Compound & Space group & Theory & Result \\
\hline
Hg3ZnSeTe3 & R3m & DFT-r2SCAN & unit cell volume (hexagonal axes) 773.4 Å³; number of atoms in the cell 24 \\
AlB$_{3}$N$_{3}$P & R3m & HSE12s & cell volume (hexagonal axes) 201.2 Å³; number of formula units Z 3 \\
tetradymite-type Bi$_{2}$Te$_{2}$Se & - & r²SCAN+D3(BJ) & unit cell volume (hexagonal axes) 494.1 Å³; number of formula units Z 3; volume per atom 32.94 Å³ \\
ScTi$_{2}$As & Cmcm & r²SCAN+D3(BJ) & conventional cell volume (16 atoms) 283.5 Å³ \\
Ca$_{2}$IrGaO$_{6}$ & C2/m & OFR2 & unit cell volume 225.1 Å³; number of formula units Z 2; volume per atom 11.26 Å³ \\
Zr$_{4}$SnGe & Imma & DFT-r2SCAN & unit cell volume 518.9 Å³; number of formula units Z 4 \\
Li2PdH2 & Fmmm & DFT-r2SCAN & volume of the conventional unit cell 194.7 Å³; number of atoms in the cell 20 \\
ZrSiC$_{2}$ & P3m1 & PET-OMAD-S (machine-learned potential) & unit cell volume (4 atoms) 52.89 Å³ \\